Formula & Space group & Case & Functional & Surface electron affinity [eV] \\
\hline
ordered AlP$_{0.5}$As$_{0.5}$ (11$\bar{2}$0) & R3m, no. 160 & 6.0 Å film & PBE & 5.08 \\